Cu1 Ga2 Mn4 Zn1 (space group R-3m) by DFT (r2SCAN) → volume of the conventional unit cell (hexagonal axes, Z = 3) 338.6 Å³, volume per atom 14.11 Å³
Ge1 Si1 (space group P-3m1) by PET-OMat-S (machine-learned potential) → volume of the unit cell 87.81 Å³, number of formula units Z 2, volume per atom 21.95 Å³